Computed values

According to DFT-PBEsol, AlFe5Si4 in #123 has a cell volume of 103.9 Å³ and a number of atoms in the cell of 10.

At the DFT-r2SCAN level, Mo2O3 in #167 shows a cell volume (hexagonal axes, Z = 6) of 313.5 Å³.